Simulation summary

[r2SCAN shifted to the HSE06 gap] Ag2CdSiSe2S2 (space group Fmm2): refractive index extrapolated to infinite wavelength = 2.48, electronic contribution to the dielectric constant = 6.16, RI at 589 nm = 2.70, long-wavelength Δn = 0.087, birefringence (λ = 589 nm) = 0.156, threshold energy for direct absorption of 1 per micrometer = 1.85 eV
[r2SCAN shifted to the HSE06 gap+SOC] NaCaBi (space group P-62m): refractive index extrapolated to infinite wavelength = 3.41, electronic contribution to the dielectric constant = 11.6, RI at 589 nm = 3.68, long-wavelength Δn = 0.049, birefringence (λ = 589 nm) = 0.429, threshold energy for direct absorption of 1 per micrometer = 0.60 eV